DFT results

Formula, Space group, Functional, Result
SnCoRuMn, "F-43m, cubic", PBEsol, volume of the conventional unit cell 221.0 Å³; number of formula units Z 4
Bi2Ag2CuFr3, "C2/m, monoclinic", r2SCAN, volume of the conventional unit cell 637.8 Å³; number of atoms in the cell 16
scheelite-type LuVO4, I41/a, optPBE-vdW, volume of the conventional unit cell (Z = 4) 281.2 Å³
La4P2Cl3, "P-3m1, trigonal", r²SCAN+rVV10, volume of the conventional unit cell 250.1 Å³; number of atoms in the cell 9; volume per atom 27.79 Å³
MgAsPN4, "Cc, monoclinic", r2SCAN, volume of the conventional unit cell 349.1 Å³; number of atoms in the cell 28
PtRh2Ru3, "P3m1, trigonal", LDA, volume of the conventional unit cell 80.63 Å³; number of atoms in the cell 6; volume per atom 13.44 Å³
In2MgSiSe6, "R-3, rhombohedral", PBEsol, volume of the conventional unit cell (hexagonal axes) 689.1 Å³; number of formula units Z 3
MnCoFe2B4, "Pm, monoclinic", PET-OMat-S (machine-learned potential), volume of the conventional unit cell 64.18 Å³; number of atoms in the cell 8; volume per atom 8.022 Å³
Al2PSb, I-42d, PBEsol, volume of the conventional unit cell 389.8 Å³; number of atoms in the cell 16; volume per atom 24.36 Å³
Bi2SbAsS6Se2, "P1, triclinic", HSE06, volume of the conventional unit cell 373.8 Å³; number of atoms in the cell 12; volume per atom 31.15 Å³
Cs2RbPu3F12, R-3m, r2SCAN, volume of the conventional unit cell (hexagonal axes) 1298 Å³; number of formula units Z 3
Ba2BiInS5, Cmc21, vdW-DF2, volume of the conventional unit cell (Z = 4) 1081 Å³; volume per atom 30.02 Å³
Al4Nb, "R-3m, rhombohedral", MS1, "volume of the conventional unit cell (hexagonal axes, Z = 3) 253.4 Å³; volume per atom 16.90 Å³"
GeSiO4, "P2_1/c, monoclinic", r²SCAN+D3(BJ)-ATM, volume of the conventional unit cell (12 atoms) 101.8 Å³; volume per atom 8.481 Å³
CaBaGeS4, "P2_1/m, monoclinic", PBEsol, volume of the conventional unit cell (Z = 2) 346.6 Å³
Cu3Ir, I4/mmm, optB88-vdW, volume of the conventional unit cell 101.9 Å³; number of formula units Z 2; volume per atom 12.74 Å³
Ga3AlAs2Sb2, Pmm2, PBEsol, volume of the conventional unit cell (8 atoms) 205.5 Å³
GaInZn, "C2/m, monoclinic", r2SCAN, volume of the conventional unit cell (Z = 4) 238.4 Å³
rubidium, "Im-3m, cubic", optB88-vdW, volume of the conventional unit cell (2 atoms) 143.0 Å³
GeSi4, "I4_1/amd, tetragonal", PBEsol, volume of the conventional unit cell 410.5 Å³; number of formula units Z 4
Ga5Ni2Ba, "Immm, orthorhombic", SevenNet-l3i5 (machine-learned potential), volume of the conventional unit cell 298.9 Å³; number of formula units Z 2
LaEr2In, P4/mmm, MACE-MPA-0 (machine-learned potential), volume of the conventional unit cell (Z = 1) 119.7 Å³
BNbO4, "I-4, tetragonal", r2SCAN, volume of the conventional unit cell 219.1 Å³; number of formula units Z 2
Heusler Co2FeSn, Fm-3m, r2SCAN, volume of the conventional unit cell 211.9 Å³; number of atoms in the cell 16; volume per atom 13.24 Å³
Hg3CdSe3Te, "R3m, rhombohedral", r2SCAN, volume of the conventional unit cell (hexagonal axes) 740.1 Å³; number of atoms in the cell 24
tungsten monosulfide, "P6_3/m, hexagonal", r²SCAN+D4, volume of the conventional unit cell (12 atoms) 251.2 Å³; volume per atom 20.93 Å³
HfZr3S8, Pmm2, PBEsol, volume of the conventional unit cell 239.2 Å³; number of formula units Z 1
CuLuPbS3, "R3m, rhombohedral", r²SCAN+rVV10, "volume of the conventional unit cell (hexagonal axes, 18 atoms) 388.8 Å³"
ZnMg3CsPAs2, "Pmm2, orthorhombic", GAM, volume of the conventional unit cell (8 atoms) 213.4 Å³; volume per atom 26.68 Å³
U2CuNa2S6, "C2/c, monoclinic", r2SCAN, volume of the conventional unit cell (44 atoms) 1086 Å³
CoFeTaSi, "F-43m, cubic", HSE06, volume of the conventional unit cell (16 atoms) 198.3 Å³
NH4PbCl3, "R3, rhombohedral", r2SCAN, "volume of the conventional unit cell (hexagonal axes, Z = 3) 528.7 Å³"